Computed values

CaAuP in F-43m, no. 216 by DFT (LDA) => volume of the conventional unit cell (12 atoms) 248.3 Å³, volume per atom 20.69 Å³
bcc vanadium by MEAM (force field) => unit-cell volume 27.00 Å³, number of atoms in the cell 2, volume per atom 13.50 Å³
La4As3N in Pm-3m, no. 221 by DFT-PBEsol => unit cell volume 210.1 Å³, number of atoms in the cell 8, volume per atom 26.26 Å³
CoNiFe14N4 in I4/mmm, no. 139 by PET-OMat-S (machine-learned potential) => unit-cell volume 434.2 Å³, number of atoms in the cell 40
MgCdZn4Se6 in P3m1 by DFT-HSE06 => unit cell volume (Z = 1) 295.1 Å³
Ba2SrTiSn2O9 in P-3m1, no. 164 by LDA+U => unit cell volume 197.6 Å³, number of atoms in the cell 15, volume per atom 13.17 Å³
LiTi4C3ON in R3m by DFT-r2SCAN => conventional cell volume (hexagonal axes, 30 atoms) 297.0 Å³
wolframite-type nickel(II) tungstate by BEEF-vdW (remark: not the ground state) => unit-cell volume 132.7 Å³, number of formula units Z 2
CaTl2Bi2 in P63/mmc, no. 194 by HISS => unit cell volume (10 atoms) 357.5 Å³
trimanganese silicide (Mn3Si) in Fm-3m, no. 225 by DFT-PBEsol (remark: doubtful) => unit cell volume (16 atoms) 172.5 Å³
zinc-blende beryllium selenide by DFT-PBEsol => cell volume (8 atoms) 134.5 Å³, volume per atom 16.81 Å³
Zr2Ti2SiGe in Imma, no. 74 by r2SCAN+D3(BJ) => cell volume V 421.8 Å³, number of atoms in the cell 24
L12 PtNi3 in Pm-3m by DFT-PBEsol => volume of the conventional unit cell 46.66 Å³, number of formula units Z 1
Sc6Ni2PdZn3 in Cmmm, no. 65 by DFT-r2SCAN => volume of the unit cell (24 atoms) 417.9 Å³
NiPdF4 in Cmmm, no. 65 by DFT-r2SCAN => cell volume V (12 atoms) 150.1 Å³
Pd2Pt3Ag4 in Fmm2 by DFT-r2SCAN => cell volume V (Z = 4) 573.2 Å³, volume per atom 15.92 Å³
ScGaO3 in R-3, no. 148 by DFT-r2SCAN => cell volume V (hexagonal axes) 319.2 Å³, number of formula units Z 6
Ag2ZnSiTe4 in I-42m, no. 121 by HSE06+D3 => unit cell volume 456.2 Å³, number of atoms in the cell 16
K2WAgBr6 in Fm-3m, no. 225 by PET-OMat-S (machine-learned potential) => cell volume 1290 Å³, number of atoms in the cell 40
ZnRh2SiS6 in P21 by r2SCAN+rVV10 => volume of the unit cell (Z = 8) 1450 Å³
2H-niobium ditelluride by r2SCAN+rVV10 => cell volume (Z = 2) 164.7 Å³, volume per atom 27.45 Å³
CuFeO3 in R-3, no. 148 by r2SCAN+U => cell volume V (hexagonal axes, 30 atoms) 293.4 Å³
BaCuSF in P4/nmm by DFT-r2SCAN => unit cell volume 151.9 Å³, number of formula units Z 2
Hf4VBi2 in I4/mcm, no. 140 by DFT-r2SCAN => volume of the conventional unit cell 665.8 Å³, number of atoms in the cell 28, volume per atom 23.78 Å³
Pt5Al2O4 in R3m by DFT-r2SCAN => unit cell volume (hexagonal axes, 33 atoms) 394.3 Å³
TaNbSe8 in P422, no. 89 by MACE-MPA-0 (machine-learned potential) => unit cell volume 230.7 Å³, number of formula units Z 1, volume per atom 23.07 Å³
Ag3BiTe4 in R3m, no. 160 by r2SCAN+rVV10 => cell volume (hexagonal axes, Z = 3) 751.7 Å³
AGSe (AgGaSe2) in Ama2, no. 40 by PET-OMat-S (machine-learned potential) => unit cell volume (32 atoms) 837.8 Å³, volume per atom 26.18 Å³
Ge3C in R3m, no. 160 by DFT-PBE => unit cell volume (hexagonal axes) 214.7 Å³, number of formula units Z 3, volume per atom 17.89 Å³
Cd3STe2 in Cm, no. 8 by HISS => unit-cell volume (Z = 2) 376.1 Å³
Hf15N16 in R-3m, no. 166 by r2SCAN+rVV10 => conventional cell volume (hexagonal axes) 1085 Å³, number of atoms in the cell 93
2H-LiTaS2 by SevenNet-0 (machine-learned potential) => conventional cell volume (Z = 2) 126.9 Å³, volume per atom 15.86 Å³